Computed values

## VZrGe (I4/mmm)
r²SCAN results
vibrational free energy F$_{vib}$ at T = 50 K: 37 meV atom⁻¹
vibrational free energy F$_{vib}$ at T = 100 K: 35 meV atom⁻¹
vibrational free energy F$_{vib}$ at T = 200 K: 21 meV atom⁻¹
vibrational free energy F$_{vib}$ at T = 298 K: -4 meV atom⁻¹
vibrational free energy F$_{vib}$ at T = 600 K: -121 meV atom⁻¹
vibrational free energy F$_{vib}$ at T = 1000 K: -336 meV atom⁻¹

## TiW (P4$_{2}$/mmc)
HSE06 results
theoretical band-gap energy: 0.0 eV

## Au5Bi6 (C2/m)
r2SCAN+rVV10 results
real part of the dielectric function at 633 nm: -20
optical dielectric constant (imaginary part, 633 nm): 25

## C$_{10}$H$_{13}$ClN$_{2}$O$_{4}$S (C2/m)
r2SCAN+rVV10 results
electron effective mass: 7.20 m_0

## RuCu$_{2}$Pb$_{2}$Sr$_{2}$O$_{8}$Cl (P4/mmm)
r²SCAN results
theoretical band-gap energy: 0.0 eV

## VSbO4 (I41md)
r2SCAN with spin–orbit coupling results
spin magnetisation: 0.35 T

## IrNiZrHf (F$\bar{4}$3m)
r²SCAN results
reflectivity for light of wavelength 450 nm: 40 %
reflectivity for light of wavelength 550 nm: 36 %
reflectivity for light of wavelength 633 nm: 45 %
reflectivity for light of wavelength 650 nm: 50 %

## CaGa2 (P63/mmc)
first-order quasi-harmonic phonons in HSE06 (with r2SCAN's k-mesh correction) results
degree of cancellation of the positive part of the thermal expansion by negative-γ phonon modes at room temperature with the HSE06 hybrid functional: 0.00 %

## MgCaRaAs$_{2}$ (Cmc2$_{1}$)
r2SCAN+rVV10 results
mean atomic volume: 29 Å³ per atom

## ScAuS$_{2}$ (R$\bar{3}$m)
GGA-PBEsol results
c$_{13}$: 64.98 GPa
c$_{33}$: 267.6 GPa
c$_{44}$: 6.34 GPa
Hill-averaged Poisson ratio: 0.384

## BP(001) covered by Tb
r²SCAN results
interface energy: -2.32 J m-2

## pyrite FeS2 (Pa-3), holes
r2SCAN with spin–orbit coupling results
remark: The undoped crystal's own electrons and holes change the coefficient by 10 μV/K or more up to 10¹⁸ per cm³ at 600 K and up to 10²⁰ at 900 K, and the second set's often at heavier doping and lower temperature too. Those values, of which some even have their sign reversed, hang on the gap, and on giving electrons and holes the same relaxation time. r2SCAN usually makes a gap too narrow; The holes are so heavy that they may hop rather than move in bands, which the calculation assumes
S (900 K, doping 1e+18 cm⁻³): -403 μV K⁻¹
S (900 K, doping 1e+19 cm⁻³): 90 μV K⁻¹
S (900 K, doping 1e+20 cm⁻³): 556 μV K⁻¹
S (900 K, doping 1e+21 cm⁻³): 371 μV K⁻¹